{"formula": "Ta3Fe20B6", "sg": "Fm-3m, no. 225", "xc": "r2SCAN", "energy above hull (E_hull) [meV per atom]": 79, "cohesive energy Ec [eV atom⁻¹]": 5.50, "N(EF) [per eV per atom]": 0.50, "bare Sommerfeld coefficient [mJ/(mol K²)]": 34.5, "theoretical density [g/cm³]": 9.22, "E_form (SOC) [eV atom⁻¹]": -0.183}